When Mg4Pd3Sn8 (P-4m2) is calculated with DFT (r2SCAN), the cell volume V is 341.8 Å³ and the number of atoms in the cell is 15.

We ran DFT (r2SCAN) on Fe3Sn4 (C2/m) and found that its cell volume is 266.7 Å³ and its number of atoms in the cell is 14.

We ran EAM (force field) on MoPd2 (Immm) and found that its cell volume (6 atoms) is 95.06 Å³ and its volume per atom is 15.84 Å³.

We ran SCAN on cubic perovskite PbTiO3 and found that its volume of the unit cell (5 atoms) is 60.28 Å³ and its volume per atom is 12.06 Å³.

We ran SevenNet-0 (machine-learned potential) on Ti8P2Sb5As (Fmm2) (remark: doubtful: it relaxed to a cell whose proportions differ from the given one's by over 8%) and found that its volume of the unit cell is 1253 Å³ and its number of atoms in the cell is 64.

We ran r2SCAN+rVV10 on SmPaSe4 (C2/m) and found that its unit cell volume is 370.2 Å³ and its number of atoms in the cell is 12.

When pyrochlore Tm2Pt2O7 is calculated with r2SCAN+rVV10, the volume of the unit cell (Z = 8) is 1019 Å³ and the volume per atom is 11.58 Å³.

When K2PbSnCl6 (R3) is calculated with r2SCAN+rVV10, the cell volume V (hexagonal axes) is 942.9 Å³ and the number of formula units Z is 3.

We ran r2SCANh on BPS4 (P-43n) and found that its volume of the unit cell is 837.4 Å³, its number of atoms in the cell is 36 and its volume per atom is 23.26 Å³.

We ran SevenNet-0 (machine-learned potential) on Ca2TiSnO6 (P4/mmm) and found that its unit cell volume (10 atoms) is 126.2 Å³.

When CSi3 (P-4m2) is calculated with GFN1-xTB (tight binding), the unit-cell volume is 64.13 Å³ and the number of formula units Z is 1.

When Lu2MgS4 thiospinel is calculated with DFT (r2SCAN), the unit-cell volume is 1313 Å³, the number of formula units Z is 8 and the volume per atom is 23.44 Å³.

When In8AlGaP4Sb6 (C2) is calculated with DFT-PBEsol (remark: doubtful: it relaxed to a cell whose proportions differ from the given one's by over 8%), the unit cell volume (40 atoms) is 1182 Å³ and the volume per atom is 29.55 Å³.

We ran revTPSS on InTaO4 (Cmmm) and found that its volume of the unit cell is 151.2 Å³ and its number of atoms in the cell is 12.

When NiGa7(BF4)8 (P1) is calculated with DFT (r2SCAN), the cell volume (48 atoms) is 703.7 Å³ and the volume per atom is 14.66 Å³.

When Cs2Te3 (Cmc21) is calculated with MACE-MPA-0 (machine-learned potential), the cell volume (20 atoms) is 991.1 Å³.

When MgHg3STe3 (Pm) is calculated with hybrid DFT (HSE06), the volume of the conventional unit cell is 258.3 Å³, the number of atoms in the cell is 8 and the volume per atom is 32.29 Å³.

We ran DFT (r2SCAN) on Sr3BiO5 (Pm) and found that its volume of the unit cell (Z = 2) is 310.5 Å³.

We ran PET-OMat-S (machine-learned potential) on PbZn3Se2Te2 (R3m) and found that its cell volume V (hexagonal axes) is 766.2 Å³ and its number of atoms in the cell is 24.

We ran r2SCAN+rVV10 on RhH2Cl6 (C2/c) and found that its unit cell volume is 758.9 Å³ and its number of atoms in the cell is 36.

We ran DFT (r2SCAN) on MgTe2O5 (Pbcn) and found that its unit-cell volume is 467.2 Å³ and its number of atoms in the cell is 32.

We ran TM on Cs2NaTaTe2Se2 (C2) and found that its volume of the unit cell (16 atoms) is 595.0 Å³.

We ran DFT-PBEsol on Zr2Rh4NiIr (Cmmm) and found that its unit cell volume (16 atoms) is 234.0 Å³.

When Mo4N3 (Cmmm) is calculated with hybrid DFT (HSE06), the conventional cell volume (14 atoms) is 149.2 Å³ and the volume per atom is 10.66 Å³.

We ran DFT-PBE on TiPd2 (I4/mmm) and found that its volume of the unit cell is 93.46 Å³ and its number of formula units Z is 2.

We ran DFT-PBEsol on Hf2Ti2CN3 (Pmmm) and found that its cell volume (8 atoms) is 85.08 Å³.

We ran HSEsol on Cu2HgSiSeS3 (Cm) and found that its unit cell volume is 313.1 Å³ and its number of atoms in the cell is 16.

When Nd3Ni13B2 (P6/mmm) is calculated with vdW-DF3-opt2, the cell volume (Z = 1) is 234.7 Å³.

When CuNi4Se5 (Pnma) is calculated with r2SCAN+rVV10, the volume of the conventional unit cell (80 atoms) is 1322 Å³ and the volume per atom is 16.53 Å³.

We ran DFT-PBEsol on Ti3Mo2Cu (P-3m1) and found that its cell volume V is 88.63 Å³ and its number of atoms in the cell is 6.

When TaNb2MoCo8 (P3m1) is calculated with MACE-MPA-0 (machine-learned potential), the unit cell volume (Z = 1) is 151.9 Å³ and the volume per atom is 12.66 Å³.

When InBN2 (Pmm2) is calculated with rev-vdW-DF2, the unit cell volume (8 atoms) is 100.3 Å³.